Within r2SCAN meta-GGA, tetragonal NiCd (P4/mmm, no. 123) is found to have a volume of the conventional unit cell (Z = 1) of 29.30 Å³.

ScRuNiGa (F-43m) was studied in GAM, where its volume of the conventional unit cell equals 233.9 Å³ and its number of formula units Z equals 4.